DFT results

At the r²SCAN with spin–orbit coupling level, electrons as charge carriers in As1 Ca1 Cu1 O4 (space group Imma) shows an absolute Seebeck coefficient S(T = 600 K) at doping level N = 1e+18 cm⁻³ of -554 μV K⁻¹, an absolute Seebeck coefficient S(T = 600 K) at doping level N = 1e+19 cm⁻³ of -357 μV K⁻¹, an absolute Seebeck coefficient S(T = 600 K) at doping level N = 1e+20 cm⁻³ of -170 μV K⁻¹ and an absolute Seebeck coefficient S(T = 600 K) at doping level N = 1e+21 cm⁻³ of -48 μV K⁻¹.